DFT-r2SCAN run on Mg6SnO8 in #225, at 600 K finished: cubic forces at classical thermal displacements percent of harmonic = 20, four phonon percent of heat carrying phonons scattering = 9, tunnelling percent of conductivity = 15
DFT-r2SCAN run on YAgGe in #216, at 300 K finished: cubic forces at classical thermal displacements percent of harmonic = 16, four phonon percent of heat carrying phonons scattering = 12, tunnelling percent of conductivity = 2
DFT-r2SCAN run on grossite (CaAl4O7), at 300 K finished: cubic forces at classical thermal displacements percent of harmonic = 14, four phonon percent of heat carrying phonons scattering = 10, tunnelling percent of conductivity = 12
DFT-r2SCAN run on Ca2ScAlS5 in #36, at 600 K finished: cubic forces at classical thermal displacements percent of harmonic = 26, four phonon percent of heat carrying phonons scattering = 22, tunnelling percent of conductivity = 33
DFT-r2SCAN run on RbNbO3 in #2, at 300 K finished: cubic forces at classical thermal displacements percent of harmonic = 15, four phonon percent of heat carrying phonons scattering = 16, tunnelling percent of conductivity = 39
r2SCAN+rVV10 run on CuGaGeTe4 in #82, at 300 K finished: cubic forces at classical thermal displacements percent of harmonic = 19, four phonon percent of heat carrying phonons scattering = 8, tunnelling percent of conductivity = 1
r2SCAN+rVV10 run on HgCd2SeS2 in #36, at 300 K finished: cubic forces at classical thermal displacements percent of harmonic = 25, four phonon percent of heat carrying phonons scattering = 39, tunnelling percent of conductivity = 12
r2SCAN+U run on TiVO4 in #31, at 300 K finished: cubic forces at classical thermal displacements percent of harmonic = 15, four phonon percent of heat carrying phonons scattering = 7, tunnelling percent of conductivity = 4
DFT-r2SCAN run on BaSrF4 in #123, at 300 K finished: cubic forces at classical thermal displacements percent of harmonic = 22, four phonon percent of heat carrying phonons scattering = 9, tunnelling percent of conductivity = 4
DFT-r2SCAN run on HfZrO4 in #109, at 300 K finished: cubic forces at classical thermal displacements percent of harmonic = 14, four phonon percent of heat carrying phonons scattering = 6, tunnelling percent of conductivity = 4
r2SCAN+rVV10 run on InS in P63/mmc, at 300 K finished: cubic forces at classical thermal displacements percent of harmonic = 19, four phonon percent of heat carrying phonons scattering = 15, tunnelling percent of conductivity = 0.00
r2SCAN+U run on AgNiAuF6 in #163, at 300 K finished: cubic forces at classical thermal displacements percent of harmonic = 24, four phonon percent of heat carrying phonons scattering = 11, tunnelling percent of conductivity = 19